Computed values

DFT-PBE predicts that YbOBr (P4/nmm) has a unit cell volume (Z = 2) of 135.3 Å³.